{"compound": "Hf₂ZrC₃", "space_group": "#63", "method": "SevenNet-l3i5 (machine-learned potential)", "volume of the unit cell (24 atoms) [Å³]": 306.7}
{"compound": "InGaO₃", "space_group": "#161", "method": "GGA-PBE", "unit cell volume (hexagonal axes) [Å³]": 345.5, "number of atoms in the cell": 30, "volume per atom [Å³]": 11.52}
{"compound": "MoSn₃S₆Se₂", "space_group": "#12", "method": "MACE-MPA-0 (machine-learned potential)", "cell volume V (Z = 2) [Å³]": 583.4}
{"compound": "Hg₂Cd₂S₃Se", "space_group": "#156", "method": "DFT-LDA", "volume of the conventional unit cell (8 atoms) [Å³]": 203.2}
{"compound": "o-Zr₃N₄", "method": "r²SCAN", "cell volume [Å³]": 330.7, "number of atoms in the cell": 28}
{"compound": "K₂PtS₂", "space_group": "#71", "method": "GGA-PBEsol", "unit cell volume [Å³]": 236.1, "number of atoms in the cell": 10}
{"compound": "Mg2Zn3Al", "space_group": "R-3m", "method": "vdW-DF-cx", "unit cell volume (hexagonal axes, 18 atoms) [Å³]": 303.0}
{"compound": "AgAlTe2", "space_group": "I-42d", "method": "GGA-PBE", "cell volume V [Å³]": 502.6, "number of formula units Z": 4, "volume per atom [Å³]": 31.41}
{"compound": "Au₂Cu", "space_group": "#62", "method": "WC", "cell volume (Z = 4) [Å³]": 186.0, "volume per atom [Å³]": 15.50}
{"compound": "ScGaAu2O6", "space_group": "P2/m", "method": "DFT-LDA", "cell volume V [Å³]": 118.4, "number of atoms in the cell": 10}
{"compound": "CsCl-type TlI", "space_group": "#221", "method": "optB88-vdW", "unit-cell volume [Å³]": 75.72, "number of atoms in the cell": 2, "volume per atom [Å³]": 37.86}
{"compound": "Mo₄Nb", "space_group": "#87", "method": "r²SCAN", "conventional cell volume [Å³]": 161.0, "number of formula units Z": 2, "volume per atom [Å³]": 16.10}
{"compound": "Cs₂GeF₄", "space_group": "#11", "method": "r²SCAN", "unit cell volume [Å³]": 419.6, "number of atoms in the cell": 14}
{"compound": "Y₂InGa₃N₆", "space_group": "#157", "method": "GGA-PBEsol", "unit cell volume [Å³]": 169.8, "number of formula units Z": 1}
{"compound": "CaMg₂Bi₂", "space_group": "#164", "method": "r²SCAN", "volume of the unit cell (Z = 1) [Å³]": 150.7}
{"compound": "CaLa₂Ga", "space_group": "#99", "method": "r²SCAN", "cell volume (Z = 1) [Å³]": 130.6}
{"compound": "Ir₄Sb₄TeSe₃", "space_group": "#146", "method": "GGA-PBEsol", "unit-cell volume (hexagonal axes) [Å³]": 730.3, "number of atoms in the cell": 36}
{"compound": "YAgS₄", "space_group": "#125", "method": "rev-vdW-DF2", "unit cell volume (12 atoms) [Å³]": 233.6, "volume per atom [Å³]": 19.47}
{"compound": "Al₃AsSe₃", "space_group": "#38", "method": "r2SCAN+rVV10", "unit cell volume [Å³]": 336.7, "number of atoms in the cell": 14, "volume per atom [Å³]": 24.05}
{"compound": "HfHgCu4", "space_group": "F-43m", "method": "MACE-MPA-0 (machine-learned potential)", "cell volume V (Z = 4) [Å³]": 346.6}
{"compound": "HfPdGeSi", "space_group": "#31", "method": "HSE", "volume of the unit cell [Å³]": 138.7, "number of formula units Z": 2}
{"compound": "wurtzite-derived beta-CuGaO₂", "method": "r²SCAN", "unit cell volume (16 atoms) [Å³]": 188.3}
{"compound": "NiAlF5", "space_group": "Immm", "method": "DFT-LDA", "unit-cell volume (14 atoms) [Å³]": 150.9}
{"compound": "Co2CdGe2", "space_group": "C2/m", "method": "DFT-LDA", "cell volume (10 atoms) [Å³]": 143.8}
{"compound": "Zr₄CoNi₃Bi₄", "space_group": "#215", "method": "HSE", "conventional cell volume (12 atoms) [Å³]": 237.8}
{"compound": "Nd2Fe14Ga3C2", "space_group": "C2/m", "method": "GGA-PBE", "unit cell volume (Z = 2) [Å³]": 550.6}
{"compound": "Fe₅Co₄Ni", "space_group": "#123", "method": "EAM (force field)", "cell volume V (10 atoms) [Å³]": 114.0}
{"compound": "CdSe", "space_group": "#160", "method": "optB88-vdW", "unit cell volume (hexagonal axes) [Å³]": 532.4, "number of formula units Z": 9, "volume per atom [Å³]": 29.58}
{"compound": "MoFe₂Al", "space_group": "#225", "method": "PET-OMat-S (machine-learned potential)", "remark": "not the ground state", "cell volume [Å³]": 199.5, "number of atoms in the cell": 16}
{"compound": "SnGeTe₂", "space_group": "#99", "method": "rev-vdW-DF2", "unit cell volume [Å³]": 119.4, "number of formula units Z": 1}
{"compound": "Sc₅InN₆", "space_group": "#12", "method": "GGA-PBE", "volume of the conventional unit cell [Å³]": 280.7, "number of formula units Z": 2}
{"compound": "MgYAu₂", "space_group": "#123", "method": "MACE-MPA-0 (machine-learned potential)", "unit cell volume (Z = 1) [Å³]": 83.20, "volume per atom [Å³]": 20.80}